First-principles data

zinc-blende ZnSe (F-43m) by Stillinger-Weber (force field) -> unit-cell volume (Z = 4) 182.2 Å³
ScAlO₃ (No. 161) by DFT-r2SCAN -> unit-cell volume (hexagonal axes, 30 atoms) 292.7 Å³
Na₂LiInCl₆ (No. 146) by PET-MAD-S 1.6 (machine-learned potential) -> unit-cell volume (hexagonal axes, 30 atoms) 753.5 Å³
Mg₂ZnO₃ (No. 71) by HSEsol -> unit-cell volume (Z = 2) 110.6 Å³